DFT results

When orthorhombic LaAgZn₃ (Cmcm) is calculated with DFT (r2SCAN), the imaginary dielectric function ε2 (interband only) at 0.5 eV is 88, the imaginary dielectric function ε2 (interband only) at 0.75 eV is 57, the imaginary dielectric function ε2 (interband only) at 1 eV is 43, the imaginary dielectric function ε2 (interband only) at 1.25 eV is 32, the imaginary dielectric function ε2 (interband only) at 1.5 eV is 19 and the imaginary dielectric function ε2 (interband only) at 2 eV is 15.